Ta3Fe8Al (P3m1) was studied in DFT-r2SCAN, where its energy above hull equals 34 meV/atom, its cohesive energy equals 5.51 eV/atom, its states at Fermi level equals 0.58 per eV per atom, its unenhanced Sommerfeld coefficient equals 16.4 mJ/(mol K²), its density equals 10.66 g/cm³ and its formation energy with spin-orbit coupling equals -0.111 eV/atom.
As measured, BAs (F-43m) has a standard entropy of 31.5 J/(mol K) (298 K). Within DFT-r2SCAN, w-boron arsenide (BAs) is found to have a vibrational entropy (50 K) of 1.0 J/(mol K), a vibrational entropy (100 K) of 6.0 J/(mol K), a vibrational entropy (200 K) of 19.0 J/(mol K), a vibrational entropy (298 K) of 30.8 J/(mol K), a vibrational entropy (600 K) of 58.8 J/(mol K) and a vibrational entropy (1000 K) of 82.6 J/(mol K).
Within DFT-r2SCAN, Ni2Ga3 with 2/8 of the Ni sublattice occupied by Pt is found to have a volume change on forming from the elements of -11.56 %, a heat of formation of -0.4681 eV/atom and an energy above competing phases of 0.0146 eV/atom.
beta-iron tetraphosphide (FeP4) (C2/c, no. 15) was studied in DFT-r2SCAN, where its isochoric heat capacity (50 K) equals 5.0 J/(mol K), its isochoric heat capacity (100 K) equals 30.0 J/(mol K), its isochoric heat capacity (200 K) equals 77.5 J/(mol K), its isochoric heat capacity (298 K) equals 99.0 J/(mol K), its isochoric heat capacity (600 K) equals 117.5 J/(mol K) and its isochoric heat capacity (1000 K) equals 122.0 J/(mol K).
Ba4ZnSn (C2/c) was studied in DFT-r2SCAN, where its energy above hull equals 80 meV/atom, its cohesive energy equals 2.53 eV/atom, its states at Fermi level equals 0.43 per eV per atom, its unenhanced Sommerfeld coefficient equals 6.00 mJ/(mol K²), its density equals 4.34 g/cm³ and its formation energy with spin-orbit coupling equals -0.380 eV/atom.
Al2 Co6 In1 Zr3 (Immm, no. 71) was studied in PBEsol+DMFT, where its electronic heat capacity coefficient γ equals 80.08 mJ/(mol K²).
Within DFT-r2SCAN, B1 Ca1 Co1 N1 (P4/nmm, no. 129) is found to have an energy above hull of 47 meV/atom, a cohesive energy of 5.27 eV/atom, a states at Fermi level of 0.32 per eV per atom, an unenhanced Sommerfeld coefficient of 3.04 mJ/(mol K²) and a density of 4.37 g/cm³.
Within DFT-r2SCAN, Hf1 In5 Pd1 (P4/mmm, no. 123) is found to have an energy above hull of 89 meV/atom, a cohesive energy of 3.46 eV/atom, a states at Fermi level of 0.35 per eV per atom, an unenhanced Sommerfeld coefficient of 5.67 mJ/(mol K²), a density of 9.23 g/cm³ and a formation energy with spin-orbit coupling of -0.257 eV/atom.
Hf2 Rh3 Zr1 (P-3m1, no. 164) was studied in DFT-r2SCAN, where its energy above hull equals 79 meV/atom, its cohesive energy equals 6.64 eV/atom, its states at Fermi level equals 0.76 per eV per atom, its unenhanced Sommerfeld coefficient equals 10.74 mJ/(mol K²), its density equals 11.99 g/cm³ and its formation energy with spin-orbit coupling equals -0.860 eV/atom.
Within DFT-r2SCAN, La1 P1 Pd1 (P-6m2, no. 187) is found to have an energy above hull of 13 meV/atom, a cohesive energy of 5.23 eV/atom, a states at Fermi level of 0.27 per eV per atom, an unenhanced Sommerfeld coefficient of 1.89 mJ/(mol K²) and a density of 7.22 g/cm³.
Within PBEsol+DMFT, C1 N1 Nb1 W1 (I41md, no. 109) is found to have an electronic heat capacity coefficient γ of 4.820 mJ/(mol K²).
Al1 Pd6 Y1 (P4/mmm, no. 123) was studied in DFT-r2SCAN, where its energy above hull equals 31 meV/atom, its cohesive energy equals 4.77 eV/atom, its states at Fermi level equals 0.60 per eV per atom, its unenhanced Sommerfeld coefficient equals 11.36 mJ/(mol K²) and its density equals 9.87 g/cm³.